DFT results

Within DFT-r2SCAN, ScGa2 (P6/mmm) is found to have a volume of the conventional unit cell (3 atoms) of 52.69 Å³ and a volume per atom of 17.56 Å³.
Within Stillinger-Weber (force field), Zn4SSe2Te (P3m1) is found to have a conventional cell volume of 189.2 Å³ and a number of formula units Z of 1.
Mo₃Se₄Te₄Ti (Pm) was studied in rev-vdW-DF2, where its unit cell volume (12 atoms) equals 280.4 Å³.
Na4AuPbSb (R3m) was studied in DFT-PBE, where its volume of the conventional unit cell (hexagonal axes, 21 atoms) equals 571.6 Å³.